Simulation summary

We ran r2SCAN on La3Ag4In4 in Immm and found that its mean Bader effective charge QB of La is 1.42 e, its mean Bader effective charge QB of Ag is -0.89 e and its mean Bader effective charge QB of In is -0.17 e.